Calculated properties

Hg2LiO2Se2Tl (C2) by PBEsol -> volume of the unit cell (Z = 2) 327.1 Å³
Ac2MgSnS6 (P21/c) by r2SCAN -> volume of the unit cell 479.8 Å³, number of formula units Z 2, volume per atom 23.99 Å³
NbPdTa2 (P4/mmm) by PET-OMat-S (machine-learned potential) -> unit cell volume 69.55 Å³, number of formula units Z 1, volume per atom 17.39 Å³
Ga3InP3Sb (P3m1) by PBEsol -> cell volume V 187.4 Å³, number of formula units Z 1, volume per atom 23.42 Å³
La2NiGa3 (Pmm2) by r2SCAN -> conventional cell volume 135.6 Å³, number of atoms in the cell 6
AgMn6O12V (R-3) by PBE+U -> cell volume V (hexagonal axes) 637.8 Å³, number of formula units Z 3
Ta2PtCoCu2Al2 (P-4m2) by HSE06 -> unit cell volume 112.7 Å³, number of formula units Z 1, volume per atom 14.09 Å³
IrW4 (I4/m) by r2SCAN -> unit cell volume 156.6 Å³, number of formula units Z 2, volume per atom 15.66 Å³
B3LaO6 (C2/c) by PET-OMAD-S (machine-learned potential) -> volume of the conventional unit cell 433.2 Å³, number of formula units Z 4, volume per atom 10.83 Å³
cubic perovskite AlLaO3 by PBEsol -> unit-cell volume (Z = 1) 54.05 Å³, volume per atom 10.81 Å³
Fe3Al2Ge4 (Cmcm) by PBEsol -> conventional cell volume (Z = 4) 480.2 Å³
Zn2PdO3 (P42/mmc) by r2SCAN -> cell volume V (Z = 6) 434.2 Å³, volume per atom 12.06 Å³
InNi2Y (R-3m) by r2SCAN-L -> unit cell volume (hexagonal axes) 216.5 Å³, number of formula units Z 3, volume per atom 18.04 Å³
ordered Mg0.5Zn0.5Se (Pmc2_1) by r2SCAN -> unit cell volume (8 atoms) 195.7 Å³, volume per atom 24.46 Å³
ordered ScTe0.5Se1.5 (Cm) by PBEsol -> unit-cell volume (12 atoms) 264.6 Å³
AlInP2 (I-42d) by r2SCAN -> cell volume V 366.9 Å³, number of formula units Z 4